a calculation of effective masses (r²SCAN on HSE06's structure, without spin-orbit coupling) predicts that Ca4Nb2O9 (P-3c1) has an absolute CBM offset between spin channels of 0.00 eV, a splitting between the lowest and next conduction bands at the conduction band minimum of 0.03 eV, a smallest energy separation to the next band among states near the valence band maximum of 0.00 eV, an effective hole mass m_h* along the direction of smallest mass of 24.52 m_0, a splitting between the spin-up and spin-down valence band maxima of 0.00 eV and an energy separation to the next band at the valence band maximum of 0.04 eV.